- LaPS (Pnma), n-type conduction: HSE06 with spin–orbit coupling maximum S²σ/τ at 600 K for abs(S) ≥ 100 μV/K 6.5 ×10¹⁰ W/(m K² s), maximum S²σ/τ at 900 K for abs(S) ≥ 100 μV/K 13 ×10¹⁰ W/(m K² s)
- Y4SnTe4 (C2/m): PET-OMAD-S (machine-learned potential) atomic volume 31.3 Å3/atom
- Ba4YCu3O9 (Pm-3n): r2SCAN wavelength at the reflectance minimum 740 nm, reflectance at the local minimum of the reflection spectrum 5 %
- Ga2GeO4 (Ama2): r2SCAN (remark: signs depend on the cell's orientation) e15 component of the piezoelectric stress tensor 0.00 C/m², e24 component of the piezoelectric stress tensor 0.49 C/m², e31 component of the piezoelectric stress tensor 0.47 C/m², e32 component of the piezoelectric stress tensor 0.67 C/m², e33 component of the piezoelectric stress tensor 0.47 C/m²
- Cs3ZnCl5 (I4/mcm): r2SCAN+rVV10 vibrational Helmholtz free energy at 50 K 19 meV/atom, vibrational Helmholtz free energy at 100 K 11 meV/atom, vibrational Helmholtz free energy at 200 K -20 meV/atom, vibrational Helmholtz free energy at 298 K -62 meV/atom, vibrational Helmholtz free energy at 600 K -236 meV/atom, vibrational Helmholtz free energy at 1000 K -527 meV/atom
- Ir2ZnB (Cmcm): r2SCAN electric field gradient Vzz at Zn -0.72 ×10²¹ V/m², ηQ(Zn) 0.08, magnitude of e²qQ/h at the Zn site 2.13 MHz, highest ν_NQR(Zn) 0.638 MHz
- Ti5InGa4 (P4/mmm): r2SCAN bulk elastic modulus 122 GPa
- Zr3Ir (I-42m): r2SCAN nearest-neighbour Zr–Ir distance 2.73 Å
- B6C(10-14) slab (R-3m), terminated by B over 2 B: r2SCAN WF 4.93 eV
- Au2CuSn (P4/mmm): LDA bulk elastic modulus 143 GPa
- 2D heterostructure MoTeSe/GaSe: r2SCAN+rVV10 with HSE06 band edges CBO (top layer − the bottom layer) -0.824 eV
- Zn3MnSe4 (I-42m): r2SCAN Curie–Weiss temperature -33 K
- CaCuAl (Pnma): r2SCAN Cu 3d orbital occupancy per atom 9.8, mean energy of the filled copper 3d states measured from the Fermi level -3.34 eV, Al 3p orbital occupancy per atom 2.9, mean energy of the filled aluminum 3p states measured from the Fermi level -2.33 eV
- Cs3NbH8 (Cm): r2SCAN shifted to the HSE06 gap refractive index at 589 nm at 10° to the c axis 1.83, refractive index (589 nm, nearly ⊥ bc plane) 1.84, n (E ∥ b, λ = 589 nm) 1.84
- K3Tl2NpS6 (C2/m): r2SCAN+rVV10 formation energy from the elements -1.14 eV per atom
- Zr9Te8 (Imm2): r2SCAN atomic volume 24.4 Å3/atom